Calculated properties

- TlHIBr [R3m]: r2SCAN+rVV10 band centre from the valence band top (filled shells, I 5p) -0.89 eV, electrons per atom (filled shells, Br 4p) 5.2, band centre from the valence band top (filled shells, Br 4p) -2.38 eV
- LuAgSe2 [P212121, no. 19]: r2SCAN band centre from the valence band top (filled shells, Se 4p) -2.84 eV
- RbAcSn2Br8 [P-1, no. 2]: r2SCAN+rVV10 band centre from the valence band top (filled shells, Sn 5s) -4.62 eV, electrons per atom (filled shells, Sn 5p) 1.5, electrons per atom (filled shells, Br 4p) 5.4, band centre from the valence band top (filled shells, Br 4p) -1.78 eV
- TlAgBiBr5 [C2/c]: r2SCAN+rVV10 band centre from the valence band top (filled shells, Bi 6s) -9.76 eV, electrons per atom (filled shells, Bi 6p) 2.0, electrons per atom (filled shells, Br 4p) 5.4, band centre from the valence band top (filled shells, Br 4p) -1.89 eV
- SbI3Br2Cl6 [P-1, no. 2]: r2SCAN+rVV10 band centre from the valence band top (filled shells, Br 4p) -2.06 eV, electrons per atom (filled shells, Cl 3p) 5.4, band centre from the valence band top (filled shells, Cl 3p) -2.49 eV
- RbAgIBr6 [Imm2, no. 44]: r2SCAN+rVV10 band centre from the valence band top (filled shells, Br 4p) -2.04 eV
- Ni2P2Se3S3 [P1]: r2SCAN+rVV10 band centre from the valence band top (filled shells, S 3p) -3.41 eV
- copper indium sulfide [Pna21, no. 33]: r2SCAN band centre from the valence band top (filled shells, S 3p) -4.09 eV
- NaCu2TeCl8 [P-1]: r2SCAN+U+rVV10 band centre from the valence band top (filled shells, Cl 3p) -2.78 eV
- CuGaSnS4 [I-4]: r2SCAN band centre from the valence band top (filled shells, Sn 5s) -8.62 eV, electrons per atom (filled shells, Sn 5p) 1.9, electrons per atom (filled shells, S 3p) 4.6, band centre from the valence band top (filled shells, S 3p) -3.25 eV
- K2Al2Sb3 [P21/c, no. 14]: r2SCAN+rVV10 band centre from the valence band top (filled shells, Sb 5p) -1.84 eV
- K2CaCeSe4 [P2/m, no. 10]: r2SCAN+rVV10 band centre from the valence band top (filled shells, Se 4p) -1.18 eV
- CsAcSnSe3 [P21/m, no. 11]: r2SCAN+rVV10 band centre from the valence band top (filled shells, Sn 5s) -5.89 eV, electrons per atom (filled shells, Sn 5p) 2.0, electrons per atom (filled shells, Se 4p) 4.7, band centre from the valence band top (filled shells, Se 4p) -1.83 eV
- K6Na3GaSb4 [P63/mmc]: r2SCAN+rVV10 band centre from the valence band top (filled shells, Sb 5s) -7.93 eV, electrons per atom (filled shells, Sb 5p) 4.5, band centre from the valence band top (filled shells, Sb 5p) -0.88 eV
- Bi3SeBr7 [P3m1, no. 156]: r2SCAN+rVV10 band centre from the valence band top (filled shells, Br 4p) -1.69 eV
- RbKUBr6 [P-31c, no. 163]: r2SCAN+U band centre from the valence band top (filled shells, U 5f) -0.65 eV, electrons per atom (filled shells, Br 4p) 5.4, band centre from the valence band top (filled shells, Br 4p) -1.67 eV
- CsAgThS3 [Cmcm, no. 63]: r2SCAN+rVV10 band centre from the valence band top (filled shells, Th 5f) -1.12 eV, electrons per atom (filled shells, S 3p) 4.8, band centre from the valence band top (filled shells, S 3p) -1.81 eV
- Rb2Tl2Se2S [C2/m, no. 12]: r2SCAN+rVV10 band centre from the valence band top (filled shells, Se 4p) -2.09 eV, electrons per atom (filled shells, S 3p) 4.8, band centre from the valence band top (filled shells, S 3p) -2.04 eV
- KY2CuS4 [Cmcm, no. 63]: r2SCAN band centre from the valence band top (filled shells, S 3p) -2.97 eV
- Cs2TlBiBr6 [P21/c, no. 14]: r2SCAN+rVV10 band centre from the valence band top (filled shells, Bi 6s) -10.16 eV, electrons per atom (filled shells, Bi 6p) 2.0, electrons per atom (filled shells, Br 4p) 5.5, band centre from the valence band top (filled shells, Br 4p) -2.18 eV
- Rb3As2Br9 [P-3m1, no. 164]: r2SCAN+rVV10 band centre from the valence band top (filled shells, Br 4p) -2.00 eV
- RbAgZrCl6 [P-31c, no. 163]: r2SCAN+rVV10 band centre from the valence band top (filled shells, Cl 3p) -2.56 eV
- ZrGeTe3Se [Cmc21]: r2SCAN+rVV10 band centre from the valence band top (filled shells, Te 5s) -11.03 eV, electrons per atom (filled shells, Te 5p) 4.2, band centre from the valence band top (filled shells, Te 5p) -2.70 eV, electrons per atom (filled shells, Se 4p) 4.3, band centre from the valence band top (filled shells, Se 4p) -3.61 eV
- CmH2Cl [P-3m1]: r2SCAN+rVV10 band centre from the valence band top (filled shells, Cl 3p) -3.89 eV